Computed values

- Zr2Co3Ir [R-3m, #166]: r2SCAN relative change in magnetic moment per unit volumetric strain, (dM/M)/(dV/V) 1.14, K 168 GPa
- Pd6In2Bi [P-62m, #189]: r2SCAN Pd 4d PDOS at E_F (states/eV/Pd atom) 0.25, In 5s PDOS at E_F (states/eV/In atom) 0.11, In 5p PDOS at E_F (states/eV/In atom) 0.33, Bi 6s PDOS at E_F (states/eV/Bi atom) 0.070, Bi 6p PDOS at E_F (states/eV/Bi atom) 0.47
- InGaN2 [P-3m1]: LDA CBM effective mass 0.10 m0
- SrWO4 [P4/nbm, #125], point defect Cl_O: r2SCAN with HSE06 band edges (remark: further charges may be stable) donor level (+1/0) above E_v 3.52 eV, donor level (+1/0) below E_c 1.82 eV
- AgCuCo2F8 [Cmmm, #65]: r2SCAN+U ⟨q_Bader⟩(Ag) 1.12 e, ⟨q_Bader⟩(Cu) 1.56 e, ⟨q_Bader⟩(Co) 1.58 e, ⟨q_Bader⟩(F) -0.73 e
- Cd3Al3Sb2AsSe3 [Cm]: HSE06 (remark: doubtful: it includes the strain energy of another functional's geometry) ΔE_mix vs. R3m CdAlAsSe and R3m CdAlSbSe -0.183 meV per atom
- a-ZnO–HfO2–In2O3 (76 mol% ZnO, 19.8 mol% HfO2, 4.2 mol% In2O3): r2SCAN+rVV10 (remark: a learned potential made the glass; this method failed its lab check; its conductivities tend to be low) Allen–Feldman thermal conductivity κ_AF at T = 100 K 0.434 W/(m K), Allen–Feldman thermal conductivity κ_AF at T = 150 K 0.562 W/(m K), Allen–Feldman thermal conductivity κ_AF at T = 200 K 0.650 W/(m K), Allen–Feldman thermal conductivity κ_AF at T = 250 K 0.711 W/(m K), Allen–Feldman thermal conductivity κ_AF at T = 400 K 0.804 W/(m K), Allen–Feldman thermal conductivity κ_AF at T = 500 K 0.832 W/(m K)
- W2Rh3Ir3 [P-6m2, #187]: r2SCAN density of electronic states at ε_F 0.67 per eV per atom
- V4Ru5Cu [P4/mmm, #123]: r2SCAN formation energy per atom -0.3 eV atom⁻¹
- YMg3Pd [P21/m]: r2SCAN C46 6.3 GPa
- ordered BaPd3As0.5P0.5 [R-3m, #166]: r2SCAN density of electronic states at ε_F 0.50 per eV per atom
- Na2Cu(SeO4)2 [P-1]: r2SCAN+U absolute value of the nuclear quadrupole coupling constant of copper 58.7 MHz, position of the highest-frequency peak in the copper NQR spectrum 29.4 MHz, V_zz(Se) -5.55 ×10²¹ V/m², (V_xx − V_yy)/V_zz at the Se site 0.77
- ordered CaMgGe0.5Si0.5 [P4mm, #99], point defect V_Mg, in the growth environment that most promotes this defect: r2SCAN with HSE06 band edges E_f(q = 0, E_F = E_VBM) 1.76 eV, E_f(q = -1, E_F = E_VBM) 1.77 eV, E_f(q = -2, E_F = E_VBM) 1.82 eV
- LaNi2Si2 [I4/mmm, #139]: r2SCAN N(E) within ~0.2 eV of E_F 0.736 states/eV per atom
- Au2PtIn [I-4m2]: r2SCAN CIELAB lightness L* 76, colour parameter a* 0.00, CIE b* 0.00, C*_ab 0.00
- Mg2MnWO6 [P2_1/c, #14], collinear AFM, moments changing sign from one (001) plane to the next: PBEsol+SOC total magnetic moment per atom 0.0 Bohr magnetons per atom
- Al4As3N [Pm-3m, #221]: HSE06 computed bandgap energy 0.0 eV
- full-Heusler Ru2CrGe (100), terminated by 2 Ru, with CrGe beneath, from the bulk band edges: r2SCAN surface ionization potential (IP) 3.6 eV
- C2N2 [Pbca, #61], under an applied pressure of 0.5 GPa: r2SCAN+D3(BJ) CBM effective mass 1.93 m0
- DyFeGe2 [P21/m]: r2SCAN Drude plasma frequency 2.87 eV, v_F,rms 3.47 ×10⁵ m/s, figure of merit ρ_0λ 22.0 ×10⁻¹⁶ Ω m², min. plasma freq. 1.84 eV, maximum plasma energy ħω_p 3.87 eV, electrical resistivity times electron mean free path (ρ·λ) for transport along the best axis 12.2 ×10⁻¹⁶ Ω m²
- tugarinovite (MoO2): PBE+U computed bandgap energy 0.0 eV
- Mg4Ni2Sn5 [P2/m, #10]: r2SCAN density of electronic states at ε_F 0.34 per eV per atom
- Mg2Tl [P-62m, #189]: r2SCAN Drude plasma frequency 5.21 eV, v_F,rms 8.42 ×10⁵ m/s, figure of merit ρ_0λ 16.6 ×10⁻¹⁶ Ω m², min. plasma freq. 4.19 eV, maximum plasma energy ħω_p 6.81 eV, electrical resistivity times electron mean free path (ρ·λ) for transport along the best axis 11.1 ×10⁻¹⁶ Ω m²
- AlTi4N3(0001)/LaSb(100): r2SCAN+rVV10 work of separation 2.36 J m⁻², shortest distance across the interface 2.72 Å, interfacial contact potential 0.998 eV